Simulation summary

Task: estimate the r²SCAN result for MoRh₂Zr₃ [#123].
Answer: energy above hull 20 meV/atom, cohesive energy 6.19 eV/atom, states at Fermi level 0.63 per eV per atom, unenhanced Sommerfeld coefficient 8.88 mJ/(mol K²) and density 8.87 g/cm³

Task: estimate the r²SCAN result for Nb₃V₈W [#156].
Answer: energy above hull 7 meV/atom, cohesive energy 5.45 eV/atom, states at Fermi level 0.61 per eV per atom, unenhanced Sommerfeld coefficient 17.3 mJ/(mol K²), density 8.13 g/cm³ and formation energy with spin-orbit coupling -0.062 eV/atom

Task: estimate the r²SCAN result for T′-phase CuO₄Pr₂.
Answer: isochoric heat capacity (50 K) 25.2 J/(mol K), isochoric heat capacity (100 K) 67.9 J/(mol K), isochoric heat capacity (200 K) 122.5 J/(mol K), isochoric heat capacity (298 K) 146.3 J/(mol K), isochoric heat capacity (600 K) 166.6 J/(mol K) and isochoric heat capacity (1000 K) 171.5 J/(mol K)

Q: What does r²SCAN give for MgMnNi₂ [#123]?
A: The energy above hull is 21 meV/atom, the cohesive energy is 3.76 eV/atom, the states at Fermi level is 0.25 per eV per atom, the unenhanced Sommerfeld coefficient is 2.32 mJ/(mol K²) and the density is 6.26 g/cm³.

Q: What does r²SCAN give for TbMnB4 [Pbam]?
A: The energy above hull is 0.0 meV/atom, the states at Fermi level is 0.25 per eV per atom, the unenhanced Sommerfeld coefficient is 3.60 mJ/(mol K²), the density is 7.28 g/cm³ and the net moment without 4f moments is 0.00 μB per formula unit.

Q: What does r²SCAN give for Al₃Pt [#11]?
A: The energy above hull is 57 meV/atom, the cohesive energy is 4.79 eV/atom, the states at Fermi level is 0.24 per eV per atom, the unenhanced Sommerfeld coefficient is 2.24 mJ/(mol K²), the density is 7.03 g/cm³ and the formation energy with spin-orbit coupling is -0.672 eV/atom.

Task: estimate the r²SCAN result for YRuPtGe2 [I-4m2].
Answer: energy above hull 29 meV/atom, cohesive energy 5.59 eV/atom, states at Fermi level 0.39 per eV per atom, unenhanced Sommerfeld coefficient 4.60 mJ/(mol K²), density 9.95 g/cm³ and formation energy with spin-orbit coupling -0.813 eV/atom

Task: estimate the r²SCAN result for Ga₃La₅ [#130].
Answer: energy above hull 0.0 meV/atom, cohesive energy 4.08 eV/atom, states at Fermi level 0.77 per eV per atom, unenhanced Sommerfeld coefficient 14.48 mJ/(mol K²) and density 6.24 g/cm³

Task: estimate the r²SCAN result for ScPd8Sb2 [C2/m].
Answer: energy above hull 51 meV/atom, cohesive energy 4.37 eV/atom, states at Fermi level 0.36 per eV per atom, unenhanced Sommerfeld coefficient 9.3 mJ/(mol K²), density 10.33 g/cm³ and formation energy with spin-orbit coupling -0.552 eV/atom

Task: estimate the r²SCAN result for Cu₃Ge₄La₂Sc [#115].
Answer: energy above hull 76 meV/atom, cohesive energy 4.56 eV/atom, states at Fermi level 0.14 per eV per atom, unenhanced Sommerfeld coefficient 3.4 mJ/(mol K²) and density 6.85 g/cm³

Task: estimate the r²SCAN result for CaHfP₄Y₂ [#10].
Answer: energy above hull 62 meV/atom, cohesive energy 5.38 eV/atom, states at Fermi level 0.11 per eV per atom, unenhanced Sommerfeld coefficient 2.16 mJ/(mol K²), density 4.97 g/cm³ and formation energy with spin-orbit coupling -1.601 eV/atom

Task: estimate the r²SCAN result for C₂GeNb₄ [#63].
Answer: energy above hull 52 meV/atom, cohesive energy 7.01 eV/atom, states at Fermi level 0.37 per eV per atom, unenhanced Sommerfeld coefficient 6.16 mJ/(mol K²) and density 7.98 g/cm³

Q: What does r²SCAN give for In₂Ir₂NiZnZr₃ [#38]?
A: The energy above hull is 2 meV/atom, the cohesive energy is 5.38 eV/atom, the states at Fermi level is 0.63 per eV per atom, the unenhanced Sommerfeld coefficient is 13.32 mJ/(mol K²), the density is 10.47 g/cm³ and the formation energy with spin-orbit coupling is -0.690 eV/atom.

Task: estimate the r²SCAN result for Hf6CuP2 [P-62m].
Answer: energy above hull 63 meV/atom, cohesive energy 6.15 eV/atom, states at Fermi level 0.66 per eV per atom, unenhanced Sommerfeld coefficient 13.95 mJ/(mol K²), density 12.17 g/cm³ and formation energy with spin-orbit coupling -0.727 eV/atom

Task: estimate the PBEsol+DMFT result for Ti2MoNi [P4/mmm].
Answer: electronic heat capacity coefficient γ 10.348 mJ/(mol K²)

Q: What does r²SCAN give for Sc3MgRh4 [R-3m]?
A: The energy above hull is 0.0 meV/atom, the cohesive energy is 5.42 eV/atom, the states at Fermi level is 0.30 per eV per atom, the unenhanced Sommerfeld coefficient is 5.68 mJ/(mol K²) and the density is 7.38 g/cm³.

Q: What does PBEsol+DMFT give for BaVNiAs2 [I-4m2]?
A: The electronic heat capacity coefficient γ is 42.605 mJ/(mol K²).

Task: estimate the r²SCAN result for Ga₉Sc₂Ti [#123].
Answer: energy above hull 20 meV/atom, cohesive energy 3.65 eV/atom, states at Fermi level 0.40 per eV per atom, unenhanced Sommerfeld coefficient 11.3 mJ/(mol K²) and density 6.46 g/cm³

Q: What does r²SCAN give for Ga₄Ir₃La [#123]?
A: The energy above hull is 97 meV/atom, the cohesive energy is 5.20 eV/atom, the states at Fermi level is 0.59 per eV per atom, the unenhanced Sommerfeld coefficient is 11.12 mJ/(mol K²), the density is 11.26 g/cm³ and the formation energy with spin-orbit coupling is -0.606 eV/atom.

Task: estimate the r²SCAN result for O₄SbV [#14].
Answer: isochoric heat capacity (50 K) 8.4 J/(mol K), isochoric heat capacity (100 K) 34.2 J/(mol K), isochoric heat capacity (200 K) 81.0 J/(mol K), isochoric heat capacity (298 K) 108.6 J/(mol K), isochoric heat capacity (600 K) 136.8 J/(mol K) and isochoric heat capacity (1000 K) 144.6 J/(mol K)

Q: What does PBEsol+DMFT give for HfN₄TiV₂ [#156]?
A: The electronic heat capacity coefficient γ is 14.688 mJ/(mol K²).

Q: What does r2SCAN+rVV10 give for Mg₂P₂Se₆ [#148]?
A: The isochoric heat capacity (50 K) is 71 J/(mol K), the isochoric heat capacity (100 K) is 142 J/(mol K), the isochoric heat capacity (200 K) is 203 J/(mol K), the isochoric heat capacity (298 K) is 225 J/(mol K), the isochoric heat capacity (600 K) is 243 J/(mol K) and the isochoric heat capacity (1000 K) is 247 J/(mol K).

Q: What does PBEsol+DMFT give for ZrNbAs [I4/mmm] (-1.6% biaxial strain in the (001) plane)?
A: The electronic heat capacity coefficient γ is 3.501 mJ/(mol K²).

Task: estimate the PBEsol+DMFT result for C₄Nb₃Zr [#221].
Answer: electronic heat capacity coefficient γ 6.768 mJ/(mol K²)

Q: What does r²SCAN give for non-crystalline Fe–Nb–B (76 at.% Fe, 10 at.% Nb and 14 at.% B) (remark: a learned potential made the glass)?
A: The vibrational entropy at 300 K is 3.24 k_B per atom and the zero-point energy is 44.1 meV/atom.

Q: What does r2SCAN+rVV10 give for amorphous Sb22Ge20Se31Te27 (remark: a learned potential made the glass)?
A: The vibrational entropy at 300 K is 5.47 k_B per atom and the zero-point energy is 21.5 meV/atom.

Task: estimate the r2SCAN+rVV10 result for amorphous Al56Si44 oxynitride with 50% N (remark: a learned potential made the glass).
Answer: vibrational entropy at 300 K 1.43 k_B per atom and zero-point energy 100 meV/atom

Q: What does r²SCAN give for AgLaNiSi₂ [#129]?
A: The energy above hull is 17 meV/atom, the cohesive energy is 4.81 eV/atom, the states at Fermi level is 0.32 per eV per atom, the unenhanced Sommerfeld coefficient is 3.75 mJ/(mol K²) and the density is 6.76 g/cm³.

Q: What does PET-OMAD-S (machine-learned potential) give for LiNaSe [#129]?
A: The entropy at 298.15 K is 94.86 J/(mol K).

Q: What does r2SCAN+rVV10 give for defect chalcopyrite Ga₂MgSe₄?
A: The isochoric heat capacity (50 K) is 55.3 J/(mol K), the isochoric heat capacity (100 K) is 107.8 J/(mol K), the isochoric heat capacity (200 K) is 150.5 J/(mol K), the isochoric heat capacity (298 K) is 163.1 J/(mol K), the isochoric heat capacity (600 K) is 171.5 J/(mol K) and the isochoric heat capacity (1000 K) is 173.6 J/(mol K).

Q: What does PBEsol+DMFT give for AsTeV [#71]?
A: The electronic heat capacity coefficient γ is 20.538 mJ/(mol K²).

Q: What does DFT-LDA give for Cu3Ge [Pm-3m]?
A: The lowest optical phonon at the zone centre (negative if imaginary) is 142.1 cm⁻¹, the mean linear thermal expansion coefficient at 300 K is 17.06 10⁻⁶/K, the mean Grüneisen parameter at 300 K is 2.489, the heat capacity at constant pressure at 300 K is 99.68 J/(mol K) and the entropy at 298.15 K is 140.28 J/(mol K).